[DFT-r2SCAN] CoGa2La (space group Cmmm): electrons per atom (filled shells, La 5d) = 2.1, band centre from the Fermi level (filled shells, La 5d) = -2.11 eV, electrons per atom (filled shells, La 4f) = 0.2, band centre from the Fermi level (filled shells, La 4f) = -1.29 eV, electrons per atom (filled shells, Co 3d) = 7.8, band centre from the Fermi level (filled shells, Co 3d) = -1.86 eV
[r2SCAN+rVV10] CrNbSe4 (space group P2/m): electrons per atom (filled shells, Cr 3d) = 4.8, band centre from the Fermi level (filled shells, Cr 3d) = -2.32 eV, electrons per atom (filled shells, Nb 4d) = 3.9, electrons per atom (filled shells, Se 4p) = 4.4, band centre from the Fermi level (filled shells, Se 4p) = -2.98 eV
[DFT-r2SCAN] CuScZn (space group P-62m): electrons per atom (filled shells, Sc 3d) = 2.0, band centre from the Fermi level (filled shells, Sc 3d) = -1.78 eV, electrons per atom (filled shells, Cu 3d) = 9.7, band centre from the Fermi level (filled shells, Cu 3d) = -3.45 eV, electrons per atom (filled shells, Zn 3d) = 10, band centre from the Fermi level (filled shells, Zn 3d) = -7.25 eV
[DFT-r2SCAN] In7IrTaO8 (space group F-43m): electrons per atom (filled shells, Ta 5d) = 2.5, band centre from the Fermi level (filled shells, Ta 5d) = -7.15 eV, electrons per atom (filled shells, O 2p) = 4.8, band centre from the Fermi level (filled shells, O 2p) = -5.64 eV
[DFT-r2SCAN] Ba2O12Pt3Rh (space group R-3m): electrons per atom (filled shells, Ba 5p) = 5.9, band centre from the Fermi level (filled shells, Ba 5p) = -11.95 eV, electrons per atom (filled shells, Pt 5d) = 7.3, band centre from the Fermi level (filled shells, Pt 5d) = -4.51 eV, electrons per atom (filled shells, Rh 4d) = 6.7, band centre from the Fermi level (filled shells, Rh 4d) = -3.71 eV
[DFT-r2SCAN] InMnPd14 (space group P4/mmm): electrons per atom (filled shells, In 5p) = 2.0, band centre from the Fermi level (filled shells, In 5p) = -3.80 eV
[r2SCAN+rVV10] Ba2NiRhSi2 (space group P-4m2): electrons per atom (filled shells, Ba 5p) = 6.0, band centre from the Fermi level (filled shells, Ba 5p) = -13.99 eV, electrons per atom (filled shells, Ni 3d) = 8.9, band centre from the Fermi level (filled shells, Ni 3d) = -2.43 eV, electrons per atom (filled shells, Rh 4d) = 8.4, band centre from the Fermi level (filled shells, Rh 4d) = -3.43 eV
[DFT-r2SCAN] As4HfPd4TiZr (space group Pm): electrons per atom (filled shells, Hf 5d) = 3.0, band centre from the Fermi level (filled shells, Hf 5d) = -3.20 eV, electrons per atom (filled shells, Zr 4d) = 3.0, band centre from the Fermi level (filled shells, Zr 4d) = -2.97 eV, electrons per atom (filled shells, Ti 3d) = 2.9, band centre from the Fermi level (filled shells, Ti 3d) = -2.22 eV